DFT results

La3Pd3Sb4 (space group I-43d) by a learned potential, quasi-harmonic to first order, on a structure that the potential relaxed and DFT didn't → MLIP-predicted c-axis CTE at 300 K 12.7 ppm/°C